r²SCAN predicts that CrOSe (C2/m) has a band gap pressure coefficient of 5.7 meV/GPa, a computed band-gap deformation potential dE_g/d ln V of -0.60 eV, a computed rate of change of the minimum vertical gap with the natural logarithm of volume of 0.21 eV, a volume scaling exponent of the magnetic moment of 0.42 and a bulk modulus −V(∂P/∂V) of 106 GPa.
r²SCAN gives Ba4ZrRu3O12 (R-3m) a band gap pressure coefficient of -11.6 meV/GPa, a computed band-gap deformation potential dE_g/d ln V of 1.52 eV, a computed rate of change of the minimum vertical gap with the natural logarithm of volume of 1.39 eV, a volume scaling exponent of the magnetic moment of 0.63 and a bulk modulus −V(∂P/∂V) of 131 GPa.
r²SCAN+rVV10 predicts that AgBaPS4 (I-4) has a band gap pressure coefficient of -84.1 meV/GPa, a computed band-gap deformation potential dE_g/d ln V of 1.73 eV, a computed rate of change of the minimum vertical gap with the natural logarithm of volume of 1.46 eV and a bulk modulus −V(∂P/∂V) of 20.6 GPa.
r²SCAN predicts that Zr3O3N2 (Cmcm) has a band gap pressure coefficient of 6.8 meV/GPa, a computed band-gap deformation potential dE_g/d ln V of -1.24 eV, a computed rate of change of the minimum vertical gap with the natural logarithm of volume of -1.93 eV and a bulk modulus −V(∂P/∂V) of 183 GPa.
r²SCAN predicts that Mg2Si5N8 (Cc) has a band gap pressure coefficient of 35.2 meV/GPa, a computed band-gap deformation potential dE_g/d ln V of -5.80 eV, a computed rate of change of the minimum vertical gap with the natural logarithm of volume of -6.18 eV and a bulk modulus −V(∂P/∂V) of 165 GPa.
r²SCAN+rVV10 gives beta-GaS (P6_3/mmc) a band gap pressure coefficient of -154 meV/GPa, a computed band-gap deformation potential dE_g/d ln V of 4.55 eV, a computed rate of change of the minimum vertical gap with the natural logarithm of volume of 0.48 eV and a bulk modulus −V(∂P/∂V) of 29.6 GPa. As measured, it has a bulk modulus of 37 GPa.
r²SCAN+rVV10 gives C3H10I3NO3Pb (C2) a band gap pressure coefficient of -49.9 meV/GPa, a computed band-gap deformation potential dE_g/d ln V of 0.72 eV, a computed rate of change of the minimum vertical gap with the natural logarithm of volume of 1.12 eV and a bulk modulus −V(∂P/∂V) of 14.4 GPa.
r²SCAN predicts that ZnCu2O4 (I4_1/a) has a band gap pressure coefficient of -3.1 meV/GPa, a computed band-gap deformation potential dE_g/d ln V of 0.45 eV, a computed rate of change of the minimum vertical gap with the natural logarithm of volume of 0.33 eV and a bulk modulus −V(∂P/∂V) of 147 GPa.
r²SCAN predicts that Co5MnS8 (F-43m) has a band gap pressure coefficient of -23.1 meV/GPa, a computed band-gap deformation potential dE_g/d ln V of 2.44 eV, a computed rate of change of the minimum vertical gap with the natural logarithm of volume of 2.63 eV, a volume scaling exponent of the magnetic moment of 0.62 and a bulk modulus −V(∂P/∂V) of 106 GPa.
r²SCAN gives BaSi2-type SrGe2 a band gap pressure coefficient of -80.7 meV/GPa, a computed band-gap deformation potential dE_g/d ln V of 2.91 eV, a computed rate of change of the minimum vertical gap with the natural logarithm of volume of 2.26 eV and a bulk modulus −V(∂P/∂V) of 36.0 GPa.
r²SCAN predicts that ErO3H3 (P6_3/m) (remark: 4f levels left out) has a band gap pressure coefficient of 27.1 meV/GPa, a computed band-gap deformation potential dE_g/d ln V of -2.33 eV, a computed rate of change of the minimum vertical gap with the natural logarithm of volume of -2.33 eV and a bulk modulus −V(∂P/∂V) of 86.0 GPa.
r²SCAN+rVV10 predicts that ordered ZnTe0.5Se0.5 (Cm) has a band gap pressure coefficient of 67.1 meV/GPa, a computed band-gap deformation potential dE_g/d ln V of -3.97 eV, a computed rate of change of the minimum vertical gap with the natural logarithm of volume of -3.97 eV and a bulk modulus −V(∂P/∂V) of 59.2 GPa. Experimentally, ZnTe0.5Se0.5 (alloy, F-43m) has a pressure slope of the gap of 76 meV/GPa.
r²SCAN gives TiCoRuAl (F-43m) a band gap pressure coefficient of 2.3 meV/GPa, a computed band-gap deformation potential dE_g/d ln V of -0.49 eV, a computed rate of change of the minimum vertical gap with the natural logarithm of volume of -0.52 eV and a bulk modulus −V(∂P/∂V) of 216 GPa.
r²SCAN+U predicts that gillespite-type CrCaSi4O10 has a band gap pressure coefficient of -14.5 meV/GPa, a computed band-gap deformation potential dE_g/d ln V of 1.48 eV, a computed rate of change of the minimum vertical gap with the natural logarithm of volume of 1.49 eV, a volume scaling exponent of the magnetic moment of 0.05 and a bulk modulus −V(∂P/∂V) of 102 GPa.
r²SCAN gives Cr3Al2CuSe8 (R3m) a band gap pressure coefficient of 11.8 meV/GPa, a computed band-gap deformation potential dE_g/d ln V of -0.93 eV, a volume scaling exponent of the magnetic moment of 0.50 and a bulk modulus −V(∂P/∂V) of 79.2 GPa.
r²SCAN+U predicts that AgVO5As (C2/c) has a band gap pressure coefficient of -25.9 meV/GPa, a computed band-gap deformation potential dE_g/d ln V of 2.95 eV, a computed rate of change of the minimum vertical gap with the natural logarithm of volume of 2.89 eV, a volume scaling exponent of the magnetic moment of 0.12 and a bulk modulus −V(∂P/∂V) of 114 GPa.
r²SCAN predicts that ZnGeS3O12 (R3c) has a band gap pressure coefficient of 169 meV/GPa, a computed band-gap deformation potential dE_g/d ln V of -10.9 eV, a computed rate of change of the minimum vertical gap with the natural logarithm of volume of -11.0 eV and a bulk modulus −V(∂P/∂V) of 64.8 GPa.
r²SCAN gives InV3O9 (C2/c) a band gap pressure coefficient of -2.9 meV/GPa, a computed band-gap deformation potential dE_g/d ln V of 0.09 eV, a computed rate of change of the minimum vertical gap with the natural logarithm of volume of -0.59 eV and a bulk modulus −V(∂P/∂V) of 31.3 GPa.
r²SCAN+U predicts that quadruple perovskite Al4Mn3YO12 has a band gap pressure coefficient of 14.6 meV/GPa, a computed band-gap deformation potential dE_g/d ln V of -3.35 eV, a computed rate of change of the minimum vertical gap with the natural logarithm of volume of -3.30 eV, a volume scaling exponent of the magnetic moment of 0.26 and a bulk modulus −V(∂P/∂V) of 229 GPa.
r²SCAN gives TaY6O12 (R-3) a band gap pressure coefficient of 2.5 meV/GPa, a computed band-gap deformation potential dE_g/d ln V of -0.41 eV, a computed rate of change of the minimum vertical gap with the natural logarithm of volume of -0.20 eV, a volume scaling exponent of the magnetic moment of 0.15 and a bulk modulus −V(∂P/∂V) of 163 GPa.
r²SCAN predicts that Zn2CdS3 (Cc) has a band gap pressure coefficient of 49.2 meV/GPa, a computed band-gap deformation potential dE_g/d ln V of -3.53 eV, a computed rate of change of the minimum vertical gap with the natural logarithm of volume of -3.53 eV and a bulk modulus −V(∂P/∂V) of 71.7 GPa.
r²SCAN gives NbOF3 (P2_12_12_1) a band gap pressure coefficient of -23.7 meV/GPa, a computed band-gap deformation potential dE_g/d ln V of 0.79 eV, a computed rate of change of the minimum vertical gap with the natural logarithm of volume of 0.93 eV and a bulk modulus −V(∂P/∂V) of 33.5 GPa.
r²SCAN+rVV10 predicts that ordered Ba0.75Ca0.25Te (P2/c) has a band gap pressure coefficient of -63.8 meV/GPa, a computed band-gap deformation potential dE_g/d ln V of 2.18 eV, a computed rate of change of the minimum vertical gap with the natural logarithm of volume of 2.18 eV and a bulk modulus −V(∂P/∂V) of 34.2 GPa.
r²SCAN predicts that Na2Zn(SeO4)2·2H2O (P-1) has a band gap pressure coefficient of 47.8 meV/GPa, a computed band-gap deformation potential dE_g/d ln V of -2.28 eV, a computed rate of change of the minimum vertical gap with the natural logarithm of volume of -2.78 eV and a bulk modulus −V(∂P/∂V) of 47.7 GPa.